{"compound": "Ca₂ZnO₃ (calcium zinc oxide)", "space_group": "P3̄m1", "method": "HSE06", "unit cell volume [Å³]": 73.74, "number of formula units Z": 1}
{"compound": "TaMoN₂ (tantalum molybdenum nitride)", "space_group": "P6̄m2", "method": "PET-OMAD-S (machine-learned potential)", "unit cell volume (8 atoms) [Å³]": 81.66}
{"compound": "GeSi₃Sn₆", "space_group": "R3m", "method": "HSE06", "unit cell volume (hexagonal axes) [Å³]": 870.0, "number of formula units Z": 3}
{"compound": "CHfMg₂N₄Ti₂", "space_group": "R3m", "method": "PBEsol", "unit cell volume (hexagonal axes, Z = 3) [Å³]": 308.4}
{"compound": "potassium hexachlorostannate (K₂SnCl₆)", "space_group": "P2₁/c", "method": "r2SCAN+rVV10", "unit cell volume (Z = 2) [Å³]": 486.9, "volume per atom [Å³]": 27.05}
{"compound": "ScTi₃N₄ (scandium titanium nitride)", "space_group": "Cmmm", "method": "r2SCAN", "unit cell volume [Å³]": 158.9, "number of atoms in the cell": 16}
{"compound": "ScGa₂AlN₄ (scandium gallium aluminum nitride)", "space_group": "Cmmm", "method": "PET-OMAD-S (machine-learned potential)", "unit cell volume (16 atoms) [Å³]": 153.7, "volume per atom [Å³]": 9.605}
{"compound": "GeSi2N4", "space_group": "Pm", "method": "PET-MAD-S 1.6 (machine-learned potential)", "unit cell volume [Å³]": 154.2, "number of atoms in the cell": 14}
{"compound": "ZrFeSb (zirconium iron antimonide)", "space_group": "F4̄3m", "method": "r2SCAN", "unit cell volume (Z = 4) [Å³]": 235.3}
{"compound": "GePbSi₄", "space_group": "Cm", "method": "r2SCAN", "unit cell volume (Z = 2) [Å³]": 278.7}
{"compound": "InGa5Sb2As4", "space_group": "Pm", "method": "PET-OMAD-S (machine-learned potential)", "unit cell volume (12 atoms) [Å³]": 305.6}
{"compound": "Ba4Sb2O", "space_group": "I4mm", "method": "r2SCAN+rVV10", "unit cell volume (14 atoms) [Å³]": 504.3, "volume per atom [Å³]": 36.02}